Simulation summary

[r2SCAN and HSE06] CuMg2TeO6 [P1]: electronic dielectric constant = 3.67, ionic part of the relative permittivity = 6.59, RI = 1.92, optical birefringence = 0.087, R (below E_g) = 0.099, α_e = 12.0 Å³ per formula unit
[HSE06 hybrid DFT] Pb3TiO5 (lead titanium oxide) [P2_1]: electronic dielectric constant = 4.77, RI = 2.18, optical birefringence = 0.088, R (below E_g) = 0.138, α_e = 21.6 Å³ per formula unit
[HSE06 hybrid DFT] Li(H2SeO3)(HSeO3) [Pc]: electronic dielectric constant = 2.87, RI = 1.69, optical birefringence = 0.049, R (below E_g) = 0.066, α_e = 11.9 Å³ per formula unit
[HSE06+D3] CdCl2-type NiCl2 [R-3m] (remark: D3 may have made this false): electronic dielectric constant = 3.62
[r2SCAN and r2SCAN+rVV10] In2SiTe6 [C2/c]: electronic dielectric constant = 10.4, ionic part of the relative permittivity = 19.6, RI = 3.22, optical birefringence = 0.892, R (below E_g) = 0.277, α_e = 61.0 Å³ per formula unit
[r2SCAN meta-GGA] Au3ScO6 (gold scandium oxide) [P-1]: electronic dielectric constant = 6.50, ionic part of the relative permittivity = 4.96, RI = 2.55, optical birefringence = 0.759, R (below E_g) = 0.191, α_e = 20.8 Å³ per formula unit
[r2SCAN meta-GGA] CdZnSeS [P3m1]: electronic dielectric constant = 5.87, ionic part of the relative permittivity = 3.31, RI = 2.42, optical birefringence = 0.027, R (below E_g) = 0.173, α_e = 14.2 Å³ per formula unit
[HSE06 hybrid DFT] Li4GeS4 [Pnma]: electronic dielectric constant = 3.98, RI = 1.99, optical birefringence = 0.114, R (below E_g) = 0.110, α_e = 20.0 Å³ per formula unit